Simulation summary

Crystal, Space group, System, Method, Remark, Result
orthorhombic La2U2Se9 (lanthanum uranium selenide), Pmma, -, r2SCAN+rVV10, -, "electrons per atom (filled shells, Se 4p) 4.3; band centre from the Fermi level (filled shells, Se 4p) -2.91 eV"
monoclinic Mg4Pt2Ag3 intermetallic, C2/m, -, DFT-r2SCAN, -, "electrons per atom (filled shells, Pt 5d) 9.5; band centre from the Fermi level (filled shells, Pt 5d) -3.06 eV; electrons per atom (filled shells, Ag 4d) 9.9; band centre from the Fermi level (filled shells, Ag 4d) -5.28 eV"
tetragonal Bi2PrO4Br, P4/mmm, conduction electrons, DFT-HSE06, -, Seebeck coefficient at 900 K (doping 1e+18 per cm³) -484 μV/K; Seebeck coefficient at 900 K (doping 1e+19 per cm³) -289 μV/K; Seebeck coefficient at 900 K (doping 1e+20 per cm³) -120 μV/K
film of PrAlO3(11-20) on SrBi2O4(100), -, -, r2SCAN+rVV10, -, work of separation 0.45 J/m²; shortest distance across 2.54 Å; interface dipole 1.02 eV
ZrGe2, P6222, -, r2SCAN+SOC, -, formation energy -0.51 eV per atom
orthorhombic TlIn2GaTe4 (thallium indium gallium telluride), I222, -, r2SCAN+rVV10, -, density 6.70 g/cm³; energy above competing phases 45 meV/atom; cohesive energy 2.99 eV/atom
SnSbS2Br, P21/m, -, r2SCAN+rVV10, -, distance to the next valence band 0.38 eV
trirutile magnesium bismuthate, -, -, DFT-r2SCAN, -, density 7.81 g/cm³; energy above competing phases 14 meV/atom; cohesive energy 3.98 eV/atom
trigonal FeIrCl6 (iron iridium chloride), P-31c, -, DFT-HSE06, -, sizes of the largest moments within atomic spheres (Fe) 4.10 μB
GaTaBr6, C2/m, -, r2SCAN+rVV10, -, mean Bader charge (Ga) 0.77 e; mean Bader charge (Ta) 2.26 e; mean Bader charge (Br) -0.50 e
vertical PtS2/WS2 heterostructure of monolayers, -, -, r2SCAN+rVV10 with HSE06 band edges, -, electron barrier from the lower sheet into the upper -0.454 eV
a-Fe2NiP, -, -, DFT-r2SCAN, a learned potential made the glass; this method failed its lab check, vibrational thermal conductivity at 300 K 0.80 W/(m K)
cubic Mo4SiO8, F-43m, "temperature: 900, bands: hse06, carriers: electrons, doping: 19", "AMSET without the carriers' screening of phonons (r2SCAN's bands fitted to HSE06's, with spin-orbit coupling)", -, Seebeck coefficient with 10¹⁹ electrons per cm³ at 900 K by AMSET -509 μV/K; peak power factor with electrons at 900 K by AMSET 14.0 μW/(cm K²); peak power factor with electrons at 900 K by AMSET along the best axis 14.0 μW/(cm K²); ratio of the best axis's peak power factor with electrons at 900 K by AMSET to the worst axis's at that doping 1.0; peak figure of merit with electrons at 900 K for an assumed lattice 0.87
monoclinic Pd3NiZrHf2As4, Pm, -, r2SCAN+SOC, "The undoped crystal's own electrons and holes change the coefficient by 10 μV/K or more up to 10²⁰ per cm³ at 300 K, up to 10²¹ at 600 K and up to 10²¹ at 900 K, and the second set's often at heavier doping and lower temperature too. Those values, of which some even have their sign reversed, hang on the overlap, and on giving electrons and holes the same relaxation time. r2SCAN can close a real gap. HSE06 gives these bands no gap", "undoped Seebeck coefficient (best conducting, 300 K) -7 μV/K; undoped Seebeck coefficient (best conducting, 600 K) 12 μV/K; undoped Seebeck coefficient (best conducting, 900 K) 24 μV/K; undoped Seebeck coefficient (second, 300 K) -15 μV/K; undoped Seebeck coefficient (second, 600 K) -23 μV/K; undoped Seebeck coefficient (second, 900 K) -36 μV/K"
vertical BiTeCl/HfSeS heterostructure of monolayers, -, -, r2SCAN+rVV10, -, binding energy 10.6 meV/Å²; spacing 3.25 Å; interface dipole -0.0300 eV
"CdxMg1−xSe (x = 0.25)/AlP1−xSbx (x = 0.875), strained to GaSb (110)", -, -, HSE06+SOC, -, hole barrier from the first layer into the second -1.900 eV; calculated first layer's gap 2.644 eV; calculated second layer's gap 1.445 eV